[r2SCAN+rVV10] CaEuCl4 (Cmmm): net magnetization = 1.17 μB per atom
[DFT-r2SCAN] CuGa7Sr2 (P-4m2, no. 115): heat of formation = -0.45 eV per atom
[PET-OMat-S (machine-learned potential)] AgAl2CuPd4 (R-3m, no. 166) (remark: without LO-TO splitting): highest phonon wavenumber at q = 0 (without LO–TO splitting) = 243 1/cm
[DFT-PBEsol] BaZnF4 (Cmc21): elastic constant C33 = 79.1 GPa, elastic constant C44 = 18.0 GPa, elastic constant C66 = 27.9 GPa
[DFT-r2SCAN] Ba2CuPPd6 (11-20) surface (R-3m, no. 166), 6.8 Å thin film: surface energy σ = 0.94 J m-2
[r2SCAN+U] F6FeNiRb (P312, no. 149): mean atomic volume = 16.4 Å³/atom
[r2SCAN+rVV10] amorphous 50SiO2–22GeO2–22TiO2–6BaO (mol%) (remark: a learned potential made the glass): electronic dielectric constant ε_el = 2.72, ε_s = 6.72
[r2SCAN+D3(BJ)] Hf2VS2Se4 (P-3m1), -0.8% uniaxial strain along [0001]: lattice constant a = 3.619 Å, cell length c = 17.87 Å, crystal density = 6.458 g/cm3, average distance from each atom to its closest neighbor = 2.557 Å, shortest S–neighbor distance in the first coordination shell = 2.524 Å, largest S–ligand distance in the first coordination shell = 2.524 Å
[r2SCAN+U] Na2Ni(SeO4)2·2H2O (P-1): electric field gradient (EFG) V_zz at sodium nuclei = -0.91 ×10²¹ V/m², sodium electric field gradient (EFG) asymmetry parameter = 0.66, Na NQCC (absolute value) = 2.28 MHz, highest pure quadrupole resonance frequency of sodium = 1.22 MHz, electric field gradient (EFG) V_zz at nickel nuclei = -4.46 ×10²¹ V/m², nickel electric field gradient (EFG) asymmetry parameter = 0.25
[r2SCAN+rVV10] BiRhY2 (P2_1/m, no. 11): bismuth 6p occupation number per atom = 3.8, Bi 6p-band center vs. E_F (occupied states) = -2.88 eV
[DFT-r2SCAN] AgRu4Ti5 (P4/mmm, no. 123): small-sphere absorption in water over the 400–700 nm range = 7.8 μm²/μm³, small-sphere absorption in water over the 700–1350 nm range = 4.0 μm²/μm³
[DFT-r2SCAN] Ag4Ga8La (I4/mmm, no. 139): mean atomic volume = 18.5 Å³/atom
[DFT-r2SCAN] Fe3IrPt2 (P4/mmm, no. 123): density of states at the Fermi energy = 0.52 per eV per atom
[DFT-r2SCAN] IrPt2Sc (P4/mmm, no. 123): G = 127 GPa, modulus of elasticity in tension = 323 GPa, lateral contraction ratio ν = 0.27, crystal density = 16.9 g/cm3, inverse volume compressibility = 236 GPa, universal elastic anisotropy index = 0.31
[DFT-r2SCAN] NiPt14W (P4/mmm, no. 123): magnitude of m_s(Ni) with SOC = 1.10 Bohr magnetons
[DFT-r2SCAN] Sc6Se5 (C2/m, no. 12): heat of formation = -1.61 eV per atom